Computed values

- orthorhombic In₆P₅As in Pmm2, #25: DFT (LDA) cell volume (12 atoms) 304.0 Å³
- CuAu-ordered InGaSb₂: PET-MAD-S 1.6 (machine-learned potential) volume of the unit cell 127.7 Å³, number of atoms in the cell 4, volume per atom 31.92 Å³
- tetragonal La₂Ru₄ZnGe₃ in P4̄m2, #115: PET-OMat-S (machine-learned potential) conventional cell volume (Z = 1) 188.8 Å³
- tetragonal Zr₂TiAgN in P4/mmm, #123: DFT (r2SCAN) cell volume V (Z = 1) 83.05 Å³
- rhombohedral Sr₂TeSe in R3̄m, #166: r2SCAN+rVV10 volume of the unit cell (hexagonal axes) 403.1 Å³, number of formula units Z 3
- trigonal CdHg₂Te₃ in P3m1, #156: Stillinger-Weber (force field) volume of the unit cell (6 atoms) 202.8 Å³
- tetragonal HfZrC₂ in P4/mmm, #123: SevenNet-0 (machine-learned potential) unit cell volume 51.49 Å³, number of formula units Z 1
- Ta5Mn4Ni in P4/mmm: hybrid DFT (HSE06) unit-cell volume (Z = 1) 141.6 Å³
- cubic TiPdNiAl in F4̄3m, #216: OFR2 unit cell volume 218.5 Å³, number of formula units Z 4
- hexagonal KCaYF₆ in P6̄, #174: mBEEF unit cell volume 122.7 Å³, number of formula units Z 1
- tetragonal SrCa₂Zn₃ in P4/mmm, #123: BLYP unit cell volume 161.0 Å³, number of atoms in the cell 6
- tetragonal GeSb₂S₄ in I4̄m2, #119: DFT (LDA) unit cell volume (14 atoms) 308.4 Å³
- rhombohedral SbAlO₃ in R3m, #160: vdW-DF3-opt2 volume of the unit cell (hexagonal axes) 171.6 Å³, number of atoms in the cell 15
- C20H26N4O6 in P-1: r2SCAN+rVV10 unit cell volume (Z = 1) 488.9 Å³, volume per atom 8.730 Å³
- cubic Y₃InO in Pm3̄m, #221: DFT-PBEsol unit cell volume (Z = 1) 105.1 Å³
- orthorhombic Cu₃Mo₁₃ in Amm2, #38: DFT-PBEsol unit cell volume (32 atoms) 471.8 Å³
- monoclinic AuCuIn₂Se₂Te₂ in C2, #5: DFT (LDA) unit cell volume 449.4 Å³, number of atoms in the cell 16
- cubic Na₃InF₆ in Fm3̄m, #225: SevenNet-0 (machine-learned potential) unit cell volume 629.2 Å³, number of formula units Z 4, volume per atom 15.73 Å³
- tetragonal SrAgAl₃Ga₃ in P4mm, #99: hybrid DFT (HSE06) unit-cell volume 164.7 Å³, number of atoms in the cell 8
- orthorhombic Zr₂AlGe₃ in Amm2, #38: DFT (r2SCAN) unit cell volume (12 atoms) 217.7 Å³
- orthorhombic BaSrCoNiO₅ in Pmmm, #47: WC unit cell volume 112.4 Å³, number of atoms in the cell 9
- rhombohedral Sc₂SiGeS₆ in R3, #146: MACE-MPA-0+D3(BJ) (machine-learned potential) volume of the unit cell (hexagonal axes) 616.8 Å³, number of formula units Z 3
- Au2GeBi in R3m: DFT (r2SCAN) volume of the conventional unit cell (hexagonal axes, Z = 3) 271.7 Å³
- rhombohedral W₄Pt in R3̄m, #166: PET-MAD-S 1.6 (machine-learned potential) volume of the unit cell (hexagonal axes) 237.3 Å³, number of atoms in the cell 15
- triclinic BaY₂(TeO₃)₄ in P1̄, #2: r2SCANh volume of the unit cell 352.4 Å³, number of formula units Z 1
- Ir6CdAl5 in Cmmm: PET-MAD-S 1.6 (machine-learned potential) unit-cell volume (Z = 2) 336.6 Å³
- hexagonal CdCePd in P6̄2m, #189: DFT-PBEsol cell volume (Z = 3) 195.8 Å³, volume per atom 21.76 Å³
- tetragonal Ga₇PAs₆ in I4̄m2, #119: r2SCAN+SOC cell volume V (Z = 2) 626.3 Å³
- cubic ZrC: DFT (r2SCAN) unit cell volume (Z = 4) 104.6 Å³
- cubic Lu₆Ni₁₆Si₇ in Fm3̄m, #225: DFT (r2SCAN) conventional cell volume 1535 Å³, number of atoms in the cell 116
- rock-salt TiC in Fm3̄m, #225: GFN1-xTB (tight binding) unit cell volume (Z = 4) 78.40 Å³, volume per atom 9.800 Å³
- NiPt3 in P4/nmm: PET-OMat-S (machine-learned potential) unit cell volume 115.5 Å³, number of formula units Z 2